Simulation summary

C₂H₄Ba₂F₂O₆S₂ in P2₁/c, No. 14; r²SCAN+rVV10; energy above hull: 105 meV/atom; cohesive energy: 4.81 eV/atom; density: 3.60 g/cm³
NaHCl₂ in R3̄m, No. 166; r2SCAN; energy above hull: 28 meV/atom; cohesive energy: 2.82 eV/atom; density: 1.73 g/cm³
Tl₃Ba₂USe₆ in C2/m, No. 12; r²SCAN+rVV10; energy above hull: 0.0 meV/atom; cohesive energy: 4.21 eV/atom; density: 6.75 g/cm³; formation energy with spin-orbit coupling: -1.369 eV/atom
RbPbCuCl5 in C2/c; r²SCAN+U+rVV10; energy above hull: 92 meV/atom; density: 3.66 g/cm³; formation energy with spin-orbit coupling: -1.258 eV/atom
KBiHgF₆ in P3̄1c, No. 163; r2SCAN; energy above hull: 91 meV/atom; cohesive energy: 3.30 eV/atom; density: 5.44 g/cm³; formation energy with spin-orbit coupling: -2.238 eV/atom
RbLaBe₂F₈ in R3̄, No. 148; r2SCAN; energy above hull: 69 meV/atom; cohesive energy: 5.33 eV/atom; density: 3.77 g/cm³
Cs₂CrVS₄ in Fddd, No. 70; r²SCAN+rVV10; energy above hull: 75 meV/atom; cohesive energy: 4.07 eV/atom; density: 3.48 g/cm³
C₃₀H₂₂F₁₀N₂O₄ in P1̄, No. 2; r²SCAN+rVV10; energy above hull: 320 meV/atom; cohesive energy: 5.04 eV/atom; density: 1.67 g/cm³
AgCrZrS₄ in P2/m, No. 10; r2SCAN; energy above hull: 33 meV/atom; cohesive energy: 4.57 eV/atom; density: 4.41 g/cm³
B₄CO₄ in I4̄, No. 82; r2SCAN; energy above hull: 77 meV/atom; cohesive energy: 6.70 eV/atom; density: 3.30 g/cm³
Mn3CrSn2(PO4)6 in P1; r²SCAN+U; energy above hull: 101 meV/atom; density: 3.83 g/cm³; formation energy with spin-orbit coupling: -2.265 eV/atom
Ac₂(CN₂)NCl in Cmmm, No. 65; r2SCAN; energy above hull: 0.0 meV/atom; cohesive energy: 5.87 eV/atom; density: 6.43 g/cm³; formation energy with spin-orbit coupling: -1.537 eV/atom
NaFeN in P2₁/c, No. 14; r2SCAN; energy above hull: 0.0 meV/atom; cohesive energy: 3.73 eV/atom; density: 3.65 g/cm³
Y₃AgGeS₇ in P6₃, No. 173; r2SCAN; energy above hull: 14 meV/atom; cohesive energy: 4.93 eV/atom; density: 4.44 g/cm³
LiTlInI₃ in P2₁/m, No. 11; r²SCAN+rVV10; energy above hull: 49 meV/atom; cohesive energy: 2.65 eV/atom; density: 4.88 g/cm³; formation energy with spin-orbit coupling: -0.782 eV/atom
PbCeTeO₆ in P3̄1c, No. 163; r2SCAN; energy above hull: 100 meV/atom; cohesive energy: 4.84 eV/atom; density: 6.65 g/cm³; formation energy with spin-orbit coupling: -1.889 eV/atom
Sr₂(SO₃)(SO₄) in Cm, No. 8; r2SCAN; energy above hull: 89 meV/atom; cohesive energy: 5.01 eV/atom; density: 3.54 g/cm³
CuZnAuO4 in Imma; r2SCAN; energy above hull: 98 meV/atom; cohesive energy: 3.55 eV/atom; density: 7.17 g/cm³; formation energy with spin-orbit coupling: -0.686 eV/atom
La₄Bi₂O₉ in P1, No. 1; r2SCAN; energy above hull: 96 meV/atom; cohesive energy: 5.88 eV/atom; density: 6.22 g/cm³; formation energy with spin-orbit coupling: -2.769 eV/atom
Zn₂CoF₆ in C2/c, No. 15; r²SCAN+U; energy above hull: 84 meV/atom; density: 4.87 g/cm³
NpNi₄Au in F4̄3m, No. 216; r2SCAN; energy above hull: 0.0 meV/atom; cohesive energy: 4.68 eV/atom; density: 13.34 g/cm³; formation energy with spin-orbit coupling: -0.300 eV/atom
Tl₃U₂VS₆ in C2/m, No. 12; r2SCAN; energy above hull: 45 meV/atom; cohesive energy: 4.54 eV/atom; density: 7.24 g/cm³; formation energy with spin-orbit coupling: -1.197 eV/atom
C₁₀H₁₃N₃O₇ in P2₁, No. 4; r²SCAN+rVV10; energy above hull: 411 meV/atom; cohesive energy: 4.59 eV/atom; density: 1.50 g/cm³
nitrogen (N) in R3̄c, No. 167; r²SCAN+rVV10; energy above hull: 0.0 meV/atom; cohesive energy: 4.84 eV/atom; density: 1.15 g/cm³ [experiment: N (solid): cohesive energy = 4.92 eV per atom (0 K); N2 (solid): density = 1026 kg/m³, or 1.026 g/cm³ (21 K)]